DFT results

With DFT-PBEsol, we obtain for BaSrHfTiO6 (space group Pmmm) a volume of the unit cell of 131.2 Å³ and a number of formula units Z of 1.

With MEAM (force field), we obtain for Mn2Fe2Co (space group R3m) a unit cell volume (hexagonal axes) of 177.9 Å³, a number of formula units Z of 3 and a volume per atom of 11.86 Å³.

Calculations on Ba2IrNiO6 (space group Fm-3m) with DFT-PBEsol yield a cell volume V (Z = 4) of 504.6 Å³ and a volume per atom of 12.61 Å³.

With MACE-MPA-0 (machine-learned potential), we obtain for La2Ag3Au3Al4 (space group Amm2) a unit-cell volume of 486.0 Å³ and a number of atoms in the cell of 24.

With PET-MAD-S 1.6 (machine-learned potential), we obtain for ordered Cd0.5Zn0.5Se (space group P-4m2) a cell volume V (4 atoms) of 102.5 Å³.

With r²SCAN+D4, we obtain for Ga4BP4Sb (space group R3m) a conventional cell volume (hexagonal axes, 30 atoms) of 595.3 Å³.

With r²SCAN+rVV10, we obtain for BaAu2SnS4 (space group C222_1) a unit-cell volume of 807.7 Å³, a number of atoms in the cell of 32 and a volume per atom of 25.24 Å³.

With r²SCAN+rVV10, we obtain for Pd2Se3 (space group Pmmn) a unit cell volume (10 atoms) of 236.8 Å³ and a volume per atom of 23.68 Å³.